Computed values

formula	space group	method	result
Ga2NAs	P3m1	SCAN	unit cell volume 66.64 Å³; number of formula units Z 1
OsHfSi	P-62m	LDA	volume of the conventional unit cell (Z = 3) 141.7 Å³
ordered Cd0.25Zn0.75O	R3m	r2SCAN+rVV10	unit cell volume (hexagonal axes, 72 atoms) 915.1 Å³
ZrHfSiO6	P3m1	MACE-MPA-0 (machine-learned potential)	conventional cell volume (9 atoms) 90.88 Å³; volume per atom 10.10 Å³
GaCu2Ba	C2/m	MACE-MPA-0 (machine-learned potential)	unit-cell volume 185.4 Å³; number of atoms in the cell 8
Hf2N2Se	P-3m1	PBEsol	unit cell volume 73.27 Å³; number of atoms in the cell 5
FeBaTeO6	P312	r2SCAN+U	cell volume V 134.5 Å³; number of formula units Z 1
GaMoMg14	Amm2	PET-OMat-S (machine-learned potential)	cell volume (Z = 2) 671.3 Å³
CdY2Ag2Te5	R3m	PBE	cell volume V (hexagonal axes) 989.7 Å³; number of formula units Z 3
half-Heusler CoZrSb	F-43m	r²SCAN	volume of the unit cell 223.2 Å³; number of formula units Z 4; volume per atom 18.60 Å³
Ca2BaS3	Immm	PBEsol	cell volume V (Z = 2) 307.3 Å³
TaTiHf4Si4	P4/m	HSE03	conventional cell volume 171.6 Å³; number of atoms in the cell 10
Mg4GaSn3	P4/mmm	r²SCAN	volume of the conventional unit cell 178.5 Å³; number of formula units Z 1; volume per atom 22.31 Å³
NiFe2TiO6	R3	HSE06	unit cell volume (hexagonal axes) 291.9 Å³; number of atoms in the cell 30; volume per atom 9.730 Å³
Sc6N3S2O	C2/m	HSE12s+SOC	volume of the unit cell 315.8 Å³; number of atoms in the cell 24; volume per atom 13.16 Å³
ZnBe5Hg3Cd3S12	P31m	MACE-MPA-0 (machine-learned potential)	cell volume 491.9 Å³; number of atoms in the cell 24